DFT results

compound	symmetry	method	net moment [μB/formula unit]
In3Te2Se2	R-3m	optB86b-vdW	0.00